At the DFT-r2SCAN level, the (023) surface plane of Zr3GaC in Cmcm, #63 shows a γ_surf of 2.0 J/m².
According to DFT-r2SCAN, the (001) surface plane of ZrTi2N4 in Cmcm, #63 (a half-occupied layer of ZrN termination above N) has a γ_surf of 1.7 J/m².
At the DFT-r2SCAN level, the (20-1) surface plane of MgSiAsP in Cc, #9 shows a γ_surf of 0.8 J/m².
According to DFT-r2SCAN, the (331) surface plane of ScAuGe in F-43m, #216 (remark: may be polar) has a γ_surf of 1.5 J/m².
At the r2SCAN+rVV10 level, the (101) surface of CdSiSb2 in I-42d shows a γ_surf of 0.7 J/m².
According to r2SCAN+rVV10, the (010) surface plane of Y2TeSe2 in Immm, #71 has a γ_surf of 0.5 J/m².
According to DFT-r2SCAN, the (211) surface plane of cubic ZrO2 in Fm-3m, #225 has a γ_surf of 1.4 J/m². Measurements on ZrO2 (monoclinic, P21/c) find a mean surface energy of 1.9 J/m² (surface enthalpy, derived from experimental data).
According to DFT-r2SCAN, the (10-12) surface plane of D88 Zr5Si3 has a γ_surf of 1.9 J/m².
At the DFT-r2SCAN level, the (0001) surface of KNbS2 in R3m (remark: may be polar) shows a γ_surf of 0.6 J/m².
At the DFT-r2SCAN level, the (211) surface of BeSiAs2 in P-42c shows a γ_surf of 1.1 J/m².
At the DFT-r2SCAN level, the (10-13) surface plane of ScPb2 in P6222, #180 shows a γ_surf of 0.6 J/m².
According to DFT-r2SCAN, the (010) surface of BiCd4O(BO3)3 in Cm has a γ_surf of 1.6 J/m².
According to r2SCAN+rVV10, the (11-20) surface plane of ordered Mg0.5Hg0.5Se0.5S0.5 in R3m, #160 (MgHgSeS termination above MgHgSeS) has a γ_surf of 0.5 J/m².
According to r2SCAN+rVV10, the (110) surface of Mg6Sb3P in Ia-3 has a γ_surf of 0.7 J/m².
According to DFT-r2SCAN, the (106) surface of Ag2Th2N2TeSe in P4/nmm (remark: may be polar) has a γ_surf of 0.8 J/m².
According to DFT-r2SCAN, the (10-11) surface of Ca4ThGe3 in P-31m has a γ_surf of 0.9 J/m².
At the DFT-PBEsol level, the (10-10) surface plane of AgF in P63/mmc, #194 (film 5.3 angstroms in thickness) shows a γ_surf of 0.3 J/m².
According to DFT-r2SCAN, the (102) surface plane of GaNb3O9 in Pmc21, #26 has a γ_surf of 0.9 J/m².
According to DFT-r2SCAN, the (110) surface plane of thortveitite-type Mg2As2O7 has a γ_surf of 0.6 J/m².
According to r2SCAN+rVV10, the (110) surface plane of Cu2SiTe3 in Cc, #9 has a γ_surf of 0.5 J/m².
According to DFT-HSE06, the (10-10) surface plane of Nb6FeAs2 in P-62m, #189 (film 12.2 angstroms in thickness) (remark: doubtful: it includes the strain energy of another functional's geometry) has a γ_surf of 1.8 J/m².
According to DFT-PBEsol, the (02-21) surface plane of Nb2V3Ge in R-3m, #166 has a γ_surf of 2.6 J/m².
According to DFT-r2SCAN, the (0001) surface plane of rosiaite-type MnSb2O6 (remark: may be polar) has a γ_surf of 1.6 J/m².
According to r2SCAN+SOC, the (11-20) surface of LaPdAuIn in R3m (9.4 Å film) (remark: doubtful: it includes the strain energy of another functional's geometry) has a γ_surf of 1.0 J/m².